| Formula | Symmetry | System | Functional | Remark | Result | lab value |
|---|---|---|---|---|---|---|
| CuScTe$_{2}$ | P-42$_{1}$m | - | HSE06 hybrid DFT | - | calculated VBM–CBM gap 1.0 eV | - |
| PdY$_{2}$Zn | P4/mmm | - | r2SCAN meta-GGA | - | elastic shear modulus 35.2 GPa; elastic modulus 92.2 GPa; lateral contraction ratio ν 0.31; calculated density 6.62 g/cm³; incompressibility K 80.1 GPa; A$_{U}$ 0.04 | - |
| CdMg$_{3}$Te$_{4}$ | P-4m2 | Cd-on-Te antisite defect, 2g site at (0, 0.5, 0.63), under growth conditions most favorable to the defect | r2SCAN+rVV10 with HSE06 band edges | - | midgap formation energy 2.64 eV | - |
| Ca$_{6}$N$_{2}$Te$_{3}$ | R-3c | - | r2SCAN+rVV10 | - | average volume per atom 25 Å^3/atom | - |
| PrCuAl3 | I4mm, No. 107 | - | r2SCAN meta-GGA | - | energy liberated by reaction with solid Al 0.01 eV per Al atom; first-stage gravimetric Al uptake capacity 9.5 % | - |
| TiPtCuGa | F-43m | - | r2SCAN meta-GGA | - | D(E$_{F}$) with spin-orbit interaction 0.29 per eV per atom | - |
| hexagonal C (0001)/TiO$_{2}$ (101) [I4$_{1}$/amd] | - | - | r2SCAN+rVV10 | this method failed a lab check: work of separation | separation work 0.329 J/m^2 | - |
| BrInTe | P2$_{1}$/c | - | r2SCAN+rVV10 | - | In RMS displacement per axis at 298 K 0.155 Å; Te RMS displacement per axis at 298 K 0.147 Å; Br RMS displacement per axis at 298 K 0.190 Å | - |
| Fe$_{2}$O$_{4}$Sr | P2$_{1}$/m | temp. 600 K | r2SCAN+U | - | lattice component of thermal conductivity (κ$_{l}$) 3.7 W/m·K; lattice thermal conductivity κ$_{l}$ in the absence of isotopic disorder 3.7 W/m·K; phonon thermal conductivity for a grain size of 100 nm 2.9 W/m·K; thermal diffusivity of the lattice 1.2 mm²/s; isochoric heat capacity per unit volume 3.12 MJ/(m³ K); specific-heat-weighted anharmonic phonon linewidth in percent of frequency 5.4 | - |
| kyanite (Al$_{2}$O$_{5}$Si) | - | +1.5% axial strain in the [010] direction | HSE06 hybrid DFT | - | calculated smallest direct gap 7.730 eV; strain energy per atom 1.942 meV atom⁻¹; σ (uniaxial, tension positive) 4.827 GPa | unstrained Al2O5Si (kyanite, P-1): band gap 9.4 eV (300 K, normal-incidence specular reflectance) |
| AlAu$_{6}$Ti$_{2}$ | P4$_{2}$/mnm | - | r2SCAN meta-GGA | - | average QTAIM charge of Ti 1.58 e; average QTAIM charge of Au -0.87 e; average QTAIM charge of Al 2.04 e | - |
| AgCl$_{6}$Cs$_{2}$Ru | Fm-3m | - | r2SCAN+rVV10 | - | max. atomic-sphere spin moment m$_{s}$ 0.75 Bohr magnetons | - |
| BeK$_{2}$O$_{2}$ | I4/mmm | - | GW (G₀W₀@HSE06) | - | calculated smallest direct gap 5.618 eV | - |
| BaGd2ZnO5 | Pnma | - | HSE06+D3 | - | formation energy -3.0 eV/atom | - |
| NiO$_{5}$Tc | C2/c | - | r2SCAN+U shifted to the HSE06 gap | - | calculated excess of the optical onset over the energy gap 0.62 eV; direct-transition absorption onset at α = 10 × 10⁴ cm⁻¹ 3.41 eV; absorption coefficient at 589 nm from direct transitions 0.00 per μm; theoretical maximum power conversion efficiency of a 0.5 μm thick solar cell from direct absorption 7.4 % | - |
| Br$_{6}$HgKTb | P-31c | - | r2SCAN+rVV10 | - | shortest Tb–Br distance 2.81 Å; shortest Hg–Br distance 2.82 Å; shortest K–Br distance 3.23 Å | - |
| Ba$_{2}$InScSe$_{5}$ | Cmc2$_{1}$ | - | r2SCAN+rVV10 | - | K/G 1.76; speed of sound (longitudinal) 3.73 km/s; v$_{t}$ 2.12 km/s; average elastic wave velocity v$_{m}$ 2.36 km/s; Debye temperature 229 K; minimum lattice thermal conductivity 0.47 W/m·K | - |
| TbVB4 | Pbam | (010) surface, ending in 2 B over Tb | r2SCAN meta-GGA | - | work function φ 4.1 eV | - |
| β-O$_{8}$P$_{2}$Zn$_{3}$ | - | - | r2SCAN meta-GGA | - | K/G 2.65; speed of sound (longitudinal) 5.63 km/s; v$_{t}$ 2.82 km/s; average elastic wave velocity v$_{m}$ 3.16 km/s; Debye temperature 415 K; minimum lattice thermal conductivity 1.2 W/m·K | - |
| Pm-3m TmTl(110) on Pm-3m PrCd(110) | - | - | r2SCAN+rVV10 | - | separation work 2.12 J/m^2; closest atomic contact across the interface 3.23 Å; contact potential difference (CPD) 0.26 eV | - |
| CoCu$_{4}$S$_{7}$Sn$_{2}$ | C2 | - | r2SCAN meta-GGA | not the ground state | calculated VBM–CBM gap 0.2 eV | - |
| Li4Zn(NH2)6 | C2221 | - | r2SCAN meta-GGA | - | largest component of the Pockels tensor 1.75 pm/V; largest product of the cubed refractive index and the Pockels coefficient 7.88 pm/V; maximum n³r/ε with ε along the applied field 1.71 pm/V | - |
| Pr$_{2}$(HPO$_{3}$)$_{3}$·H$_{2}$O | P2$_{1}$/c | - | r2SCAN meta-GGA | - | single-crystal elastic constant C44 30.9 GPa; single-crystal elastic constant C55 31.3 GPa; single-crystal elastic constant C66 23.8 GPa; single-crystal elastic constant C15 5.9 GPa; single-crystal elastic constant C25 -6.1 GPa; single-crystal elastic constant C35 -0.8 GPa | - |
| F-43m AlAs(110) on Pmc21 ScAlN2(110) [wurtzite (10-10)] | - | - | r2SCAN+rVV10 | - | separation work 1.26 J/m^2; closest atomic contact across the interface 1.88 Å; interface dipole Δ 2.02 eV | - |
| Nb12PtGa3 | Pmmm | - | r2SCAN meta-GGA | - | plasma frequency 2.87 eV; Fermi velocity v$_{F}$ (rms) 2.12 ×10⁵ m/s; ρλ 14.1 ×10⁻¹⁶ Ω m²; lowest plasma frequency ω$_{p}$ 2.38 eV; highest plasma frequency ω$_{p}$ in any direction 3.29 eV; best-axis ρλ 11.2 ×10⁻¹⁶ Ω m² | - |
| CFeY$_{2}$Zn | P4/mmm | +3.6% axial strain in the [110] direction | HSE12s | - | average volume per atom 18 Å^3/atom | - |
| HgCdO2 | C2/m | Cl on O's site, in equilibrium with the phases into which the crystal would decompose | r2SCAN with HSE06 band edges | further charges may be stable; The perfect crystal gains by a distortion that a defect or a carrier set off in another calculation, so it is probably unstable at 0 K, and these numbers are for the undistorted form | E$_{form}$ at the VBM (q = 0) 2.06 eV; E$_{form}$ at the VBM (q = -1) 4.58 eV | - |
| Al$_{4}$Ba$_{2}$Ga$_{3}$Ge | P-4m2 | - | r2SCAN meta-GGA | - | mean interband ε″ (800–2500 nm) 23 | - |
| Co$_{3}$Fe$_{2}$Ge | P-3m1 | -1% axial strain in the [0001] direction | r2SCAN meta-GGA | - | average volume per atom 12 Å^3/atom | - |
| CoPd5 | Cmmm | - | PBEsol+DMFT | - | largest lasting magnetic moment of any d shell in the paramagnetic regime 1.916 Bohr magnetons; largest instantaneous d-shell moment m$_{inst}$ 2.011 Bohr magnetons | - |
| IrRh$_{6}$V | P4/mmm | - | r2SCAN meta-GGA | - | V$_{zz}$ at the V nucleus -0.82 ×10²¹ V/m²; η$_{Q}$(V) 0.00; magnitude of C$_{Q}$(V) 1.03 MHz; highest nuclear quadrupole resonance frequency of vanadium 0.221 MHz | - |
| Mo$_{2}$PtS$_{10}$Sn$_{2}$ | P-3m1 | - | rVV10 | - | lowest ω$_{opt}$(Γ) (< 0 if imaginary) 17.52 cm⁻¹ | - |